orthorhombic NdFeO3 (neodymium orthoferrite) in #62 | DFT (PBE) | unit cell volume (Z = 4): 242.2 Å³ | volume per atom: 12.11 Å³
hexagonal Ta6AlGaP in #174 | HSEsol | unit cell volume: 146.7 Å³ | number of atoms in the cell: 9
Sr2SnO4 in P21/c | DFT (PBEsol) | unit cell volume: 455.4 Å³ | number of formula units Z: 4
rhombohedral Al2O3 (alumina) in #160 | rigid-ion Morse (force field) | unit cell volume (hexagonal axes): 131.8 Å³ | number of atoms in the cell: 15 | volume per atom: 8.787 Å³
trigonal Zr4Al2CN in #164 | r2SCAN meta-GGA | unit cell volume (Z = 1): 135.0 Å³ | volume per atom: 16.88 Å³
Zr2Nb2FeCo in P4212 | MS1 | unit cell volume: 199.7 Å³ | number of formula units Z: 2 | volume per atom: 16.64 Å³
Cs3PuO4(OH)2·H2O in P21/c | r2SCAN meta-GGA | unit cell volume: 988.8 Å³ | number of formula units Z: 4
trigonal H8TiN2F6 in #164 | HSE06+D3 | unit cell volume (Z = 1): 141.8 Å³ | volume per atom: 8.341 Å³
Heusler CrFe2Ga in #225 | r²SCAN-L | unit cell volume (Z = 4): 180.4 Å³ | volume per atom: 11.28 Å³
cubic Co2AlSi3 in #224 | GAM | unit cell volume: 152.6 Å³ | number of atoms in the cell: 12
CdGeN2 in R3m | MACE-MPA-0 (machine-learned potential) | unit cell volume (hexagonal axes, Z = 3): 169.2 Å³
tetragonal Sc3Ni2Ag in #123 | mBEEF | unit cell volume: 102.7 Å³ | number of atoms in the cell: 6 | volume per atom: 17.12 Å³
triclinic Zn4In15GaO4N16 in #1 | r²SCAN+rVV10 | unit cell volume: 579.2 Å³ | number of formula units Z: 1
trigonal HfHgS2 in #156 | DFT (PBEsol) | unit cell volume (4 atoms): 98.29 Å³
Au2PbSnS5 in P3m1 | rev-vdW-DF2 | unit cell volume: 191.6 Å³ | number of atoms in the cell: 9
o-Ni4B3 | r²SCAN0 | unit cell volume (28 atoms): 224.0 Å³